Computed values

Compound	Symmetry	Case	Method	Remark	Result
Mg2FeNbO6	R3	-	r2SCAN+U and HSE06	-	largest thickness-shear coupling k² 17.6 %; largest thin-film piezoelectric coefficient e_31,f 1.64 C m⁻²; maximum piezoelectric energy-harvesting figure of merit (FOM) 13.2 GPa
Mg2Ag9Ga	P4/mmm	-	DFT-r2SCAN	-	plasma frequency ω_p 7.63 eV; rms band velocity at the Fermi level 11.6 ×10⁵ m/s; ρ·λ 10.2 ×10⁻¹⁶ Ω m²; ω_p,min 7.42 eV; maximum plasma frequency 7.74 eV; product of bulk resistivity and mean free path (ρ_0λ) along the optimal axis 9.82 ×10⁻¹⁶ Ω m²
monoclinic Mn5 Sc2	C2	-	DFT-r2SCAN	-	theoretical density 5.16 g/cm³; formation energy ΔE_cp relative to the most competing phases 13 meV atom⁻¹; cohesive energy per atom 3.57 eV per atom; total density of states (TDOS) at E_F 0.66 per eV per atom
tetragonal Fe3 Hf2 Ta1	P4/mmm	-	r2SCAN+SOC	-	anisotropy constant K 2.16 MJ/m³; magnetocrystalline energy 0.41 meV per magnetic atom
anatase (titanium(IV) oxide)	-	N_O-V_O pair	DFT-HSE06	a level of N_O–v_O may be missing	metastable triple donor level (+2/+3) above E_v 1.83 eV; metastable triple donor level (+2/+3) below E_c 1.82 eV
cubic Cu1 Si1	F-43m	-	DFT-HSE06	doubtful: it includes the strain energy of another functional's geometry	total energy with respect to the Immm structure 731.0 meV atom⁻¹
tetragonal Cu1 H2 Ti2	I4/mmm	-	DFT-r2SCAN	-	electronic density of states at the Fermi level N(E_F) 0.48 per eV per atom
hexagonal Sb3 Y5	P63/mcm	-	r2SCAN+rVV10	metallic, and in good metals electrons carry most of the heat	bulk-to-shear modulus ratio 1.67; P-wave velocity V_P 4.58 km s⁻¹; v_t 2.64 km s⁻¹; mean sound velocity v_m 2.94 km s⁻¹; Debye temperature θ_D 290 K; glass limit of κ_lat 0.61 W m-1 K-1
tetragonal Fe2 Ir1 W1	I-4m2	-	DFT-r2SCAN	-	plasma frequency ω_p 4.44 eV; rms band velocity at the Fermi level 3.78 ×10⁵ m/s; ρ·λ 10.6 ×10⁻¹⁶ Ω m²; ω_p,min 4.40 eV; maximum plasma frequency 4.53 eV; product of bulk resistivity and mean free path (ρ_0λ) along the optimal axis 9.49 ×10⁻¹⁶ Ω m²
orthorhombic C1 Si1 Sn1	Imm2	-	DFT-PBEsol	-	lowest ω_opt(Γ) (< 0 if imaginary) 85.10 cm⁻¹
R-3m Bi2Te3(0001) on P63/mmc K3Sb(0001)	-	-	r2SCAN+rVV10	-	work of separation 0.478 J m-2; smallest cross-interface atomic separation 3.39 angstrom
tetragonal Co1 Ni2 Pt1	I-4m2	-	DFT-r2SCAN	metallic, and in good metals electrons carry most of the heat	Debye temperature θ_D 371 K; glass limit of κ_lat 1.1 W m-1 K-1
monoclinic Co1 Sn1 Y3	P21/m	-	DFT-r2SCAN	-	number of electrons in occupied 5p states per Sn atom 3.3; occupied Sn 5p band centre relative to E_F -2.10 eV
rhombohedral Al2 In3 N3 P2	R3m	using the Ga3Al2N3P2 cell parameters	DFT-r2SCAN	without LO-TO splitting	highest optical phonon frequency at Γ 856 cm⁻¹
defect chalcopyrite mercury gallium telluride	-	-	r2SCAN and r2SCAN+rVV10	signs depend on the cell's orientation	ionic contribution to the Pockels coefficient r41 -1.54 pm/V; ionic contribution to the Pockels coefficient r63 -0.46 pm/V; ionic contribution to the Pockels coefficient r51 0.15 pm/V; ionic contribution to the Pockels coefficient r13 -0.04 pm/V
monoclinic C2 Ge1 Se3 Y6	C2/m	-	DFT-r2SCAN	-	real part of the relative permittivity at 633 nm 7.5; dielectric loss factor ε″ at 633 nm wavelength 8.6
Ag2GeSTe2	Cmc21	-	HSEsol	-	theoretical minimum direct band gap 0.886 eV
hexagonal Al1 C2 S1 Zr4	P-6m2	-	DFT-r2SCAN	-	bulk modulus K 147 GPa
cubic Ge6 Ir7 Zr4	Im-3m	-	DFT-r2SCAN	-	D(E) averaged from about 0.4 eV below to about 0.4 eV above E_F 0.279 states/eV per atom
monoclinic Mg2 Pb5 S5 Se2	Cm	ε_[010] = -2%, uniaxial	DFT-PBEsol	-	volume per atom 23.8 Å3/atom
monoclinic Ca1 Sr5 Te6	C2/m	-	r2SCAN+rVV10 shifted to the HSE06 gap	-	theoretical energy difference ΔE (absorption onset minus band gap) 0.82 eV; photon energy at which the direct absorption coefficient reaches 10 μm⁻¹ 3.35 eV; absorption coefficient at 589 nm from direct transitions 0.00 per μm; ideal solar cell efficiency for a 0.5 μm thick absorber with direct absorption only 1.9 %
orthorhombic perovskite ytterbium orthochromite	-	-	DFT-r2SCAN	-	energy above the convex hull 0.0 meV atom⁻¹; cohesive energy per atom 5.80 eV per atom; theoretical density 8.52 g/cm³; heat of formation with spin-orbit effects included -3.013 eV per atom
Li5Mn2Fe3O10	P-1	-	r2SCAN+U	-	energy separation to the next valence band of the same spin 0.16 eV
trigonal P4 Pt1 Si2	P-3	-	r2SCAN+rVV10	-	volume per atom 18.8 Å3/atom
tetragonal Al1 Cr1 Ti2	P4/mmm	-	DFT-r2SCAN	-	d_NN(Ti–Cr) 2.62 angstrom; d_NN(Ti–Al) 2.78 angstrom
C10H12AgN5O3	C2/c	-	r2SCAN+rVV10	-	silver electric field gradient (V_zz) -24.5 ×10²¹ V/m²; asymmetry parameter η of the Ag EFG tensor 0.31
Ca2UO5	P21/c	-	DFT-r2SCAN	-	ΔH_f -3.42 eV per atom
monoclinic In2 Pd2 Y1	P21/m	-	DFT-r2SCAN	-	free-carrier plasma energy without interband screening 3.56 eV; smallest eigenvalue of the unscreened plasma frequency tensor 2.41 eV; lowest plasmon energy ħω_pl 11.44 eV; Q_LSP (−ε′/ε″) at 633 nm 0.06; percentage of solar radiation absorbed by an opaque slab 45 %; visible transmittance T_vis at a film thickness of 10 nm 29 %
tetragonal Cr2 La1 Si2	I4/mmm	ε_[110] = +1.6%, uniaxial	BEEF-vdW	-	magnetic moment 0.00 μB per atom
monoclinic Fe1 La2 Mn1 O6	C2/m	-	DFT-HSE06	-	magnitude of the largest Fe magnetic moment within atomic spheres 3.98 Bohr magnetons; magnitude of the largest Mn magnetic moment within atomic spheres 3.35 Bohr magnetons
cubic O4 Pb1 Tl2	Fd-3m	-	r2SCAN shifted to the HSE06 gap	-	refractive index in the long-wavelength limit 2.54; electronic dielectric constant 6.45; refractive index n (λ = 589 nm) 3.25; photon energy at which the direct absorption coefficient reaches 1 μm⁻¹ 2.29 eV; theoretical energy difference ΔE (absorption onset minus band gap) 0.17 eV; photon energy at which the direct absorption coefficient reaches 10 μm⁻¹ 2.30 eV
NaAgHgSiSeTe3	P1	-	HSEsol	-	theoretical minimum direct band gap 1.204 eV